First-principles data

Calculations on Zn$_{2}$ZrTi$_{3}$O$_{10}$ (Cm) with HSE yield a unit cell volume of 381.4 Å³, a number of formula units Z of 2 and a volume per atom of 11.92 Å³.